{"formula": "NbVFe", "sg": "Imma", "xc": "r²SCAN + SOC", "orbital contribution to the Nb magnetic moment with spins oriented along the c axis [μ_B]": -0.007, "orbital contribution to the V magnetic moment with spins oriented along the c axis [μ_B]": -0.006}
{"formula": "UV₂O₆", "sg": "P3̄1m", "case": "iron on the vanadium site, 1 out of 6", "xc": "r²SCAN", "total spin magnetic moment of the cell [μ_B]": 15, "largest single-site spin moment (m_max) [μ_B]": 3.887}